DFT results

Crystal  Symmetry  Theory  Result
S12A7  I4̄  r²SCAN  powder SHG coefficient 0.21 pm/V; largest nonlinear optical coefficient d with fundamental and second harmonic polarised in the same direction 0.28 pm/V; nonlinear optical Miller delta δM 0.042 pm/V
Cu2ZnZrS4  I-42m  r²SCAN  powder SHG coefficient 32.6 pm/V; largest nonlinear optical coefficient d with fundamental and second harmonic polarised in the same direction 44.5 pm/V; nonlinear optical Miller delta δM 0.089 pm/V
Sr2ZnSb2  Cmc21  r²SCAN  powder SHG coefficient 46.5 pm/V; largest nonlinear optical coefficient d with fundamental and second harmonic polarised in the same direction 107 pm/V; nonlinear optical Miller delta δM 0.059 pm/V
silver tungsten sulfide  P4̄2m  r²SCAN  powder SHG coefficient 3.96 pm/V; largest nonlinear optical coefficient d with fundamental and second harmonic polarised in the same direction 5.41 pm/V; nonlinear optical Miller delta δM 0.063 pm/V
SrGa₄O₇  Pmn2₁  r²SCAN  powder SHG coefficient 0.57 pm/V; largest nonlinear optical coefficient d with fundamental and second harmonic polarised in the same direction 0.98 pm/V; nonlinear optical Miller delta δM 0.056 pm/V
ZnBeS₂  P4̄m2  r²SCAN  powder SHG coefficient 4.22 pm/V; largest nonlinear optical coefficient d with fundamental and second harmonic polarised in the same direction 5.77 pm/V; nonlinear optical Miller delta δM 0.057 pm/V
Cu₂MgSiSeS₃  Cm  r²SCAN  powder SHG coefficient 2.61 pm/V; largest nonlinear optical coefficient d with fundamental and second harmonic polarised in the same direction 5.35 pm/V; nonlinear optical Miller delta δM 0.017 pm/V
CaMg₂SbAs  P3m1  r²SCAN  powder SHG coefficient 10.6 pm/V; largest nonlinear optical coefficient d with fundamental and second harmonic polarised in the same direction 13.7 pm/V; nonlinear optical Miller delta δM 0.026 pm/V
SmMg₂H₇  P4₁2₁2  r²SCAN  powder SHG coefficient 0.00 pm/V; largest nonlinear optical coefficient d with fundamental and second harmonic polarised in the same direction 0.00 pm/V
Li₃VO₄·8H₂O  P1  r²SCAN  powder SHG coefficient 0.99 pm/V; largest nonlinear optical coefficient d with fundamental and second harmonic polarised in the same direction 1.55 pm/V; nonlinear optical Miller delta δM 0.380 pm/V
AgAl5S8  F-43m  r²SCAN  powder SHG coefficient 3.31 pm/V; largest nonlinear optical coefficient d with fundamental and second harmonic polarised in the same direction 4.52 pm/V; refractive index 2.439; nonlinear optical Miller delta δM 0.027 pm/V
strontium magnesium fluoride  Cmc2₁  r²SCAN  powder SHG coefficient 0.03 pm/V; largest nonlinear optical coefficient d with fundamental and second harmonic polarised in the same direction 0.06 pm/V; nonlinear optical Miller delta δM 0.022 pm/V
CsNbB₂O₆  Pmn2₁  r²SCAN  powder SHG coefficient 0.56 pm/V; largest nonlinear optical coefficient d with fundamental and second harmonic polarised in the same direction 1.31 pm/V; nonlinear optical Miller delta δM 0.050 pm/V
ZnSiSb₂  I4̄2d  r²SCAN  powder SHG coefficient 176 pm/V; largest nonlinear optical coefficient d with fundamental and second harmonic polarised in the same direction 241 pm/V; nonlinear optical Miller delta δM 0.077 pm/V
calcium formate  P4₃2₁2  r2SCAN+rVV10  powder SHG coefficient 0.00 pm/V; largest nonlinear optical coefficient d with fundamental and second harmonic polarised in the same direction 0.00 pm/V
Li2B10H10  P6422  r²SCAN  powder SHG coefficient 0.00 pm/V; largest nonlinear optical coefficient d with fundamental and second harmonic polarised in the same direction 0.00 pm/V